r2SCANh run on In2Ba2O5 (Ima2) finished: static dielectric constant ε0 = 13.8
PBEsol run on Mg2BaS3 (P-3m1) finished: static dielectric constant ε0 = 17.7
r²SCAN run on TaSrSbO6 (P-31c) finished: static dielectric constant ε0 = 12.3
r2SCAN and r2SCAN+rVV10 run on NdKS2 (R-3m) finished: static dielectric constant ε0 = 12.0
PBEsol run on ordered Mg0.75Zn0.25Se (I-42m) finished: static dielectric constant ε0 = 7.9
r2SCAN+U and HSE06 run on rhombohedral FeF3 (R-3c) finished: static dielectric constant ε0 = 8.3
PBEsol run on BaSiP2O8 (C2/m), -3% [010] uniaxial strain, lateral dimensions fixed finished: static dielectric constant ε0 = 8.0
r²SCAN run on WZrBaO6 (P-31c) finished: static dielectric constant ε0 = 17.5
r²SCAN run on CaMgAsO4F (C2/c) finished: static dielectric constant ε0 = 10.3
r2SCAN and r2SCAN+rVV10 run on Mo3Se2S4 (P3m1) finished: static dielectric constant ε0 = 11.8
r²SCAN run on NbNaO2F2 (P21/c) finished: static dielectric constant ε0 = 14.4
r²SCAN run on CsAg2RhF6 (R-3), +1.6% uniaxial strain along [11-20], other dimensions held finished: static dielectric constant ε0 = 6.7
r²SCAN run on CdCu2SiTe2S2 (C2) finished: static dielectric constant ε0 = 11.4
r²SCAN run on Li6TeO6 (R-3) finished: static dielectric constant ε0 = 10.7
r2SCAN+D3(BJ) run on Li2CdTiO4 (I-4) finished: static dielectric constant ε0 = 7.8
r2SCAN and HSE06 run on CoCaOS (P63mc) finished: static dielectric constant ε0 = 9.6
r²SCAN run on CsBO2 (R-3c) finished: static dielectric constant ε0 = 7.6
r2SCAN+D3(BJ)-ATM run on Zn5MgO6 (P-3m1) finished: static dielectric constant ε0 = 20.2
r²SCAN run on α-Bi2O3, at 10 gigapascals finished: static dielectric constant ε0 = 30.9 [measured: Bi2O3 (P21/c) at ambient pressure: static permittivity = 18.2 (298 K, at 2 MHz)]
r2SCAN and r2SCAN+rVV10 run on Ta2FeS6 (Cm) finished: static dielectric constant ε0 = 14.3
r²SCAN run on Hf3Ca2O8 (C2/m), shear strain of +0.75% between the [100] and [010] directions finished: static dielectric constant ε0 = 14.5
PBEsol run on Mg3BN3 (P63/m) finished: static dielectric constant ε0 = 12.3
r2SCAN+D3(BJ)-ATM run on Cs2TeCl4I2 (I4/mmm), at 4.5 gigapascals finished: static dielectric constant ε0 = 8.1
r²SCAN run on ZnEr2BaO5 (Pnma) finished: static dielectric constant ε0 = 18.5 [measured: static permittivity = 16.3 (ceramic, at 9.9 GHz)]